With PET-OMAD-S (machine-learned potential), we obtain for K2SnCl6 [P21/c] a cell volume (18 atoms) of 508.3 Å³.
With EAM (force field), we obtain for PtAu₂Ag₄ [No. 65] a unit cell volume (14 atoms) of 232.6 Å³.
With PET-OMat-S (machine-learned potential), we obtain for Mn8SeTe7 [P3m1] (remark: not the ground state) a unit cell volume of 504.4 Å³ and a number of formula units Z of 1.
Calculations on PdAu2Sn [F-43m] with DFT (PBE) yield a volume of the unit cell (16 atoms) of 297.5 Å³.
Calculations on Fe₃PdN [No. 221] with DFT (r2SCAN) yield a unit cell volume (Z = 1) of 56.90 Å³.
With DFT (r2SCAN), we obtain for NiPtO₃ [No. 14] a volume of the conventional unit cell (20 atoms) of 201.4 Å³ and a volume per atom of 10.07 Å³.
With LAK, we obtain for L12 TaRh₃ [No. 221] a conventional cell volume (Z = 1) of 60.12 Å³ and a volume per atom of 15.03 Å³.
Calculations on GaAl4BAs6 [P3m1] with DFT (r2SCAN) yield a unit cell volume (12 atoms) of 256.7 Å³ and a volume per atom of 21.39 Å³.
With r2SCAN+rVV10, we obtain for Bi8Se3 [R-3m] a unit cell volume (hexagonal axes, 33 atoms) of 1072 Å³.
With PBE+D3(BJ), we obtain for NaHHf2O5 [Cm] a unit-cell volume of 229.3 Å³ and a number of formula units Z of 2.
With DFT (PBEsol), we obtain for CoGa₃ [No. 136] a volume of the unit cell of 241.7 Å³ and a number of atoms in the cell of 16.
With DFT (r2SCAN), we obtain for NaCl-type GdO a unit cell volume of 115.8 Å³ and a number of atoms in the cell of 8.
With DFT (r2SCAN), we obtain for LiRbKAs [No. 216] a unit cell volume of 520.6 Å³, a number of atoms in the cell of 16 and a volume per atom of 32.54 Å³.
Calculations on Sm₅Tl₄ [No. 139] with DFT (r2SCAN) yield a volume of the conventional unit cell (18 atoms) of 524.3 Å³ and a volume per atom of 29.13 Å³.
With DFT (PBEsol), we obtain for ZrCrN₂ [No. 187] a unit cell volume of 39.66 Å³ and a number of atoms in the cell of 4.
Calculations on β-Sn₃N₄ [No. 176] with PBE+D3(BJ) yield a volume of the unit cell of 240.8 Å³, a number of atoms in the cell of 14 and a volume per atom of 17.20 Å³.